Computed values

Crystal; Space group; Method; Remark; Result
melt-quenched amorphous As35Se35Te30; -; r2SCAN+rVV10; a learned potential made the glass; "mass density ρm 4.897 g/cc; Young's modulus 16.074 GPa; average coordination number 2.393; average bond distance 2.542 Å; energy of formation 0.036 eV per atom"
Ti4MoS5Se5; P3m1, #156; r2SCAN; -; density of states N(E) averaged over approximately EF ± 0.4 eV 0.343 states/eV per atom